Task: estimate the r2SCAN and r2SCAN+rVV10 result for FNSi in Pmn21 (remark: signs depend on the cell's orientation).
Answer: r13 (electronic contribution) 0.34 pm/V, r51 (electronic contribution) 0.35 pm/V, r23 (electronic contribution) -0.13 pm/V and r42 (electronic contribution) -0.11 pm/V

Task: estimate the DFT-r2SCAN result for strontium aluminum oxide (Sr2Al2O5) in Ima2 (remark: signs depend on the cell's orientation).
Answer: r33 (electronic contribution) -0.21 pm/V, r51 (electronic contribution) 0.05 pm/V, r13 (electronic contribution) 0.05 pm/V, r42 (electronic contribution) 0.12 pm/V and r23 (electronic contribution) 0.12 pm/V